{"formula": "CaNiO2", "sg": "R-3m, no. 166", "xc": "r2SCAN+U", "unit cell volume (hexagonal axes, Z = 3) [Å³]": 133.6, "volume per atom [Å³]": 11.13}
{"formula": "Pt2Mo-type MoNi2", "xc": "PET-OMAD-S (machine-learned potential)", "unit cell volume [Å³]": 71.37, "number of formula units Z": 2}
{"formula": "Sm2ZnVO6", "sg": "P4/mmm, no. 123", "xc": "PET-OMat-S (machine-learned potential)", "unit cell volume [Å³]": 118.8, "number of atoms in the cell": 10, "volume per atom [Å³]": 11.88}
{"formula": "Zr4VN4", "sg": "I4/m", "xc": "DFT (r2SCAN)", "unit cell volume (Z = 2) [Å³]": 229.0}